Computed values

## tetragonal ZrZn<sub>2</sub>Ge in P4/mmm
DFT-HSE06 results
conventional cell volume: 66.19 Å³
number of formula units Z: 1
volume per atom: 16.55 Å³

## monoclinic TiReSe<sub>4</sub> in P2/m
r2SCAN+rVV10 results
conventional cell volume: 124.6 Å³
number of atoms in the cell: 6

## CsCoO2 in Cmce
DFT-r2SCAN results
conventional cell volume: 606.4 Å³
number of formula units Z: 8
volume per atom: 18.95 Å³

## monoclinic Ag<sub>2</sub>SiSe<sub>3</sub> in P2<sub>1</sub>/c
DFT-HSE06 results
conventional cell volume: 598.9 Å³
number of atoms in the cell: 24

## monoclinic SnGe<sub>3</sub>Te<sub>4</sub> in C2/m
PET-MAD-S 1.6 (machine-learned potential) results
conventional cell volume: 449.6 Å³
number of atoms in the cell: 16

## trigonal Pt<sub>17</sub>BO<sub>36</sub> in P-3m1
optB86b-vdW results
conventional cell volume (Z = 1): 625.9 Å³

## tetragonal InGa<sub>3</sub>Te<sub>4</sub> in I-42m
MACE-MPA-0 (machine-learned potential) results
conventional cell volume: 480.0 Å³
number of formula units Z: 2

## hexagonal ZrFe<sub>6</sub>P<sub>4</sub> in P-6m2
SevenNet-0 (machine-learned potential) results
conventional cell volume: 125.9 Å³
number of formula units Z: 1

## TlCuMnS2 in I-4m2
DFT-r2SCAN results
conventional cell volume: 205.9 Å³
number of atoms in the cell: 10
volume per atom: 20.59 Å³

## orthorhombic LaLuTa<sub>2</sub>N<sub>4</sub>O<sub>2</sub> in Fmm2
DFT-PBEsol results
conventional cell volume: 496.1 Å³
number of atoms in the cell: 40
volume per atom: 12.40 Å³

## tetragonal InGa<sub>4</sub>N<sub>5</sub> in I-4m2
DFT-PBEsol results
conventional cell volume: 242.5 Å³
number of formula units Z: 2

## cubic RuPdP in F-43m
DFT-r2SCAN results
conventional cell volume: 172.0 Å³
number of atoms in the cell: 12